Calculated properties

Calculations on wolframite-type MgWO4 with derived from HSE06, and from the study of self-trapping (r2SCAN, with the carrier's self-interaction removed), with any spin-orbit correction yield a calculated energy gap, corrected for any spin-orbit coupling, minus the depth of the self-trapped electron state below the CBM of 3.62 eV.